Computed values

RbNa6Zn8InF24 [R3] by r²SCAN+rVV10 => total magnetic moment per formula unit 0.00 μB